Simulation summary

| compound | functional | remark | total thermal conductivity at 300 K [W/(m K)] | electronic thermal conductivity at 300 K [W/(m K)] | vibrational thermal conductivity at 300 K [W/(m K)] |
|---|---|---|---|---|---|
| amorphous Cu69Hf31 | DFT-r2SCAN | a learned potential made the glass; this method failed its lab check | 4.90 | 4.40 | 0.50 |
| a-Ca7Ti3 | DFT-r2SCAN | a learned potential made the glass; the alloy has partly unmixed; this method failed its lab check | 6.56 | 6.14 | 0.41 |